{"compound": "LaMn3Si2", "space_group": "C2/m", "method": "r²SCAN", "field gradient Vzz (La) [×10²¹ V/m²]": -1.38, "field gradient's asymmetry (La)": 0.45, "quadrupole coupling size (La) [MHz]": 6.87, "highest NQR line (La) [MHz]": 1.44}
{"compound": "Sr2LuRuO6 double perovskite", "method": "r²SCAN", "field gradient Vzz (Sr) [×10²¹ V/m²]": -4.11, "field gradient's asymmetry (Sr)": 0.58, "quadrupole coupling size (Sr) [MHz]": 30.3, "highest NQR line (Sr) [MHz]": 4.91, "field gradient Vzz (Lu) [×10²¹ V/m²]": 1.69, "field gradient's asymmetry (Lu)": 0.66}
{"compound": "SrAgSn", "space_group": "Pnma", "method": "r²SCAN", "field gradient Vzz (Sn) [×10²¹ V/m²]": 12.1, "field gradient's asymmetry (Sn)": 0.23}
{"compound": "Ba2GeS4", "space_group": "Pnma, #62", "method": "r2SCAN+rVV10", "field gradient Vzz (Ge) [×10²¹ V/m²]": 1.72, "field gradient's asymmetry (Ge)": 0.17, "quadrupole coupling size (Ge) [MHz]": 8.16, "highest NQR line (Ge) [MHz]": 1.36}